| compound | symmetry | method | result |
|---|---|---|---|
| monoclinic La2 N4 Pu1 U1 | P2/m | DFT-r2SCAN | unsigned on-site spin magnetic moment (U, w/ SOC) 0.55 μB; unsigned on-site spin magnetic moment (Pu, w/ SOC) 3.99 μB |
| Ce2PuN2Se2 | C2/m | DFT-r2SCAN | unsigned on-site spin magnetic moment (Ce, w/ SOC) 0.79 μB; unsigned on-site spin magnetic moment (Pu, w/ SOC) 3.53 μB; total spin magnetization with SOC 5.82 μB per formula unit |